DFT results

With DFT-PBEsol, we obtain for BaHf₃S₆ (barium hafnium sulfide) (C2/m) (wavelength: 633, thickness: 10) a minimum principal-axis plasma energy ħω_p,min of 0.86 eV, a ratio of the second-largest to the largest principal plasma energy of 0.99, a spectral width of the transparent region above the lowest plasmon frequency of 0.71 eV, a reflectivity R(λ = 633 nm) of 17 %, a LSPR quality factor −ε′/ε″ (λ = 633 nm) of 0.00 and a lightness L* of 58.
Calculations on Sr₂TaReO₆ (strontium tantalum rhenium oxide) (Fm3̄m) with DFT-r2SCAN yield a minimum principal-axis plasma energy ħω_p,min of 3.42 eV, a solar absorptance of a flat surface of 63 %, a LSPR quality factor −ε′/ε″ (λ = 633 nm) of 0.00 and a reflectivity R(λ = 633 nm) of 11 %.